compound; symmetry; method; result
delafossite silver aluminate; R-3m; PET-MAD-S 1.6 (machine-learned potential); unit cell volume (hexagonal axes, Z = 3) 132.3 Å³
Be3ZnO4; I-42m; SevenNet-0 (machine-learned potential); "unit cell volume 130.5 Å³; number of atoms in the cell 16"
MgHg2S3; Cm; SOGGA; "unit cell volume (12 atoms) 289.9 Å³; volume per atom 24.16 Å³"
MoGaSi2; P4_2/mnm; r²SCAN; "unit cell volume 281.0 Å³; number of formula units Z 4"